Computed values

According to DFT (r2SCAN), a Zr₂Si/Ge(110) Schottky contact has an interfacial energy σ of 0.32 J m⁻².